DFT results

compound & symmetry & functional & unit cell volume (8 atoms) [Å³] \\
\hline
hexagonal Ni$_{3}$Sn & P6$_{3}$/mmc & DFT (r2SCAN) & 100.2 \\